DFT results

MgIn4Te4 in C2/m was studied in r²SCAN+rVV10, where its total spin moment equals 0.00 μB/formula unit.
Within HSE, TlPbO2Cl in P21/m is found to have a total spin moment of 0.00 μB/formula unit.
Within r²SCAN+rVV10, orthorhombic Ta$_{4}$Ga$_{2}$N in Pbam, orthorhombic is found to have a total spin moment of 0.00 μB/formula unit.
CoCd5O6 in P3m1 was studied in DFT-LDA (remark: another spin order may be lower), where its total spin moment equals 3.16 μB/formula unit.
Within GGA-PBE, Cr2HF in P-4m2 (remark: not the ground state) is found to have a total spin moment of 5.48 μB/formula unit.
Within HSE06+D3, tetragonal (NH$_{4}$)$_{8}$TcO$_{4}$(IO$_{4}$)$_{7}$ in P-4, tetragonal is found to have a total spin moment of 0.00 μB/formula unit.
monoclinic Mn$_{2}$TaSe$_{6}$ in C2/m, monoclinic was studied in r²SCAN+rVV10, where its total spin moment equals 6.83 μB/formula unit.
rhombohedral ZrVCSi in R3m, rhombohedral was studied in r²SCAN (remark: another spin order may be lower), where its total spin moment equals 0.77 μB/formula unit.
Within mBJ, BaMnO3 in R3m (remark: another spin order may be lower) is found to have a total spin moment of 1.0 μB/formula unit.
Within HSE, monoclinic Rb$_{2}$Ta$_{2}$WTeO$_{12}$ in C2/m, monoclinic is found to have a total spin moment of 0.00 μB/formula unit.
trigonal CaCd$_{2}$P$_{2}$ in P-3m1, trigonal was studied in r²SCAN, where its total spin moment equals 0.00 μB/formula unit.
Within GGA-PBEsol, trigonal Cu$_{2}$Co in P-3m1, trigonal is found to have a total spin moment of 1.48 μB/formula unit.
Within HSE, trigonal SrZrTeO$_{6}$ in P312, trigonal is found to have a total spin moment of 0.00 μB/formula unit.
Within MN15-L, HfWVTe6 in P3m1 (remark: another spin order may be lower) is found to have a total spin moment of 1.43 μB/formula unit.
Within GGA-PBEsol, rhombohedral ZnReF$_{6}$ in R-3, rhombohedral (remark: other calculations of this phase find no net moment) is found to have a total spin moment of 3.00 μB/formula unit.
tetragonal LuThBi in I4/mmm, tetragonal was studied in r²SCAN+rVV10, where its total spin moment equals 0.00 μB/formula unit.